{"formula": "zinc(II) oxide (ZnO)", "sg": "R3m", "case": "at 300 K", "xc": "r2SCAN", "third- to second-order force ratio F3/F2 in percent at classical thermal displacements": 22, "percent of heat-carrying phonon scattering due to four-phonon processes": 16, "wave-like tunneling share of κL in percent": 1}
{"formula": "ZrRhSb", "sg": "F-43m", "case": "at 300 K", "xc": "r2SCAN", "third- to second-order force ratio F3/F2 in percent at classical thermal displacements": 13, "percent of heat-carrying phonon scattering due to four-phonon processes": 6, "wave-like tunneling share of κL in percent": 0.00}
{"formula": "CsBeCrSe3", "sg": "Cmcm", "case": "at 600 K", "xc": "r2SCAN+rVV10", "third- to second-order force ratio F3/F2 in percent at classical thermal displacements": 29, "percent of heat-carrying phonon scattering due to four-phonon processes": 19, "wave-like tunneling share of κL in percent": 7}
{"formula": "BaNd2O4", "sg": "Pnma", "case": "at 300 K", "xc": "r2SCAN", "third- to second-order force ratio F3/F2 in percent at classical thermal displacements": 17, "percent of heat-carrying phonon scattering due to four-phonon processes": 11, "wave-like tunneling share of κL in percent": 15}
{"formula": "La2InSbO7", "sg": "Imma", "case": "at 300 K", "xc": "r2SCAN", "third- to second-order force ratio F3/F2 in percent at classical thermal displacements": 15, "percent of heat-carrying phonon scattering due to four-phonon processes": 11, "wave-like tunneling share of κL in percent": 9}
{"formula": "alpha-terbium sesquisulfide", "case": "at 300 K", "xc": "r2SCAN", "third- to second-order force ratio F3/F2 in percent at classical thermal displacements": 16, "percent of heat-carrying phonon scattering due to four-phonon processes": 6, "wave-like tunneling share of κL in percent": 9}
{"formula": "Zr2Pt2InSb", "sg": "I-42d", "case": "at 600 K", "xc": "r2SCAN", "third- to second-order force ratio F3/F2 in percent at classical thermal displacements": 19, "percent of heat-carrying phonon scattering due to four-phonon processes": 9, "wave-like tunneling share of κL in percent": 6}
{"formula": "Ca2MoF8", "sg": "C2/m", "case": "at 300 K", "xc": "r2SCAN+U", "third- to second-order force ratio F3/F2 in percent at classical thermal displacements": 18, "percent of heat-carrying phonon scattering due to four-phonon processes": 10, "wave-like tunneling share of κL in percent": 18}
{"formula": "Cu3Au-type TiIr3", "case": "at 300 K", "xc": "r2SCAN", "third- to second-order force ratio F3/F2 in percent at classical thermal displacements": 13, "percent of heat-carrying phonon scattering due to four-phonon processes": 6, "wave-like tunneling share of κL in percent": 1}
{"formula": "ZnSi64", "sg": "P-43m", "case": "at 300 K", "xc": "r2SCAN", "third- to second-order force ratio F3/F2 in percent at classical thermal displacements": 15, "percent of heat-carrying phonon scattering due to four-phonon processes": 6}
{"formula": "BiRuO4", "sg": "C2/c", "case": "at 600 K", "xc": "r2SCAN", "third- to second-order force ratio F3/F2 in percent at classical thermal displacements": 21, "percent of heat-carrying phonon scattering due to four-phonon processes": 16, "wave-like tunneling share of κL in percent": 21}
{"formula": "Cs2NaBi", "sg": "P6_3/mmc", "case": "at 300 K", "xc": "r2SCAN+rVV10", "third- to second-order force ratio F3/F2 in percent at classical thermal displacements": 25, "percent of heat-carrying phonon scattering due to four-phonon processes": 18, "wave-like tunneling share of κL in percent": 7}